{"formula": "K-Mg-Cd-Bi compound K2MgCdBi2", "sg": "P-4m2", "xc": "WC", "V/N [Å³/atom]": 32.9}
{"formula": "HfSi2 (hafnium disilicide)", "sg": "Cmcm", "measured": "HfSi2 (orthorhombic, Cmcm): density 8.03 g/cm³ (theoretical (X-ray) density)", "xc": "r2SCAN", "mass per unit volume [g cm⁻³]": 7.64, "E_hull (compound itself excluded from the hull) [meV atom⁻¹]": 90, "atomization energy per atom [eV atom⁻¹]": 5.71, "N(EF) [per eV per atom]": 0.28}